First-principles data

Task: estimate the HSE06 result for cubic antiperovskite Ca3GeO (Pm-3m, #221) (under an applied pressure of 1 GPa).
Answer: optical absorption threshold at 10 per micron 1.429 eV, reflectance R at λ = 589 nm 32.39 %, index of refraction at 589 nm 3.262, Im(ñ) at 589 nm 1.065, index of refraction at 193 nm 0.920 and Im(ñ) at 193 nm 1.529

Task: estimate the HSE06 result for Cd3HgS4 (Amm2, #38) ((010)-plane biaxial strain: -1.5%).
Answer: optical absorption threshold at 10 per micron 3.315 eV, reflectance R at λ = 589 nm 18.93 %, index of refraction at 589 nm 2.528, Im(ñ) at 589 nm 0.163, index of refraction at 193 nm 2.370 and Im(ñ) at 193 nm 1.083

Q: What does mBJ give for Mg3Nb2O8 (C2/m, #12)?
A: The optical absorption threshold at 10 per micron is 5.390 eV, the reflectance R at λ = 589 nm is 9.732 %, the index of refraction at 589 nm is 1.907, the Im(ñ) at 589 nm is 0.000, the index of refraction at 193 nm is 2.042 and the Im(ñ) at 193 nm is 1.048.

Task: estimate the HSE12s result for CaAg2Se2 (I4/mmm).
Answer: optical absorption threshold at 10 per micron 2.022 eV, reflectance R at λ = 589 nm 34.41 %, index of refraction at 589 nm 3.738, Im(ñ) at 589 nm 0.589, index of refraction at 193 nm 2.065 and Im(ñ) at 193 nm 1.562